- Al2ScLaO6 in Imm2: GW (G0W0@PBE) theoretical min. direct gap 6.034 eV
- La2O3Te in Cmm2: HSE06 hybrid DFT theoretical smallest valence-to-conduction band separation at the same k-point 2.75 eV
- Al3CuAg in P3m1: GGA-PBEsol lowest zone-centre optic mode frequency (negative when imaginary) 94.54 cm⁻¹, ρph(300 K) in the ab plane 11.20 uOhm cm, ρph(300 K) along c 13.80 uOhm cm, electron-phonon coupling strength λ 0.364, electron MFP at 300 K 12.01 nm
- In3La in Pm-3m, +3% uniaxial strain along [110]: GGA-PBEsol density 7.592 g cm⁻³, average distance from each atom to its closest neighbor 3.309 Å, minimum distance from In to its nearest neighbors 3.309 Å, longest In–X distance (X = first-shell neighbor) 3.427 Å, mean transverse normal strain -0.750 %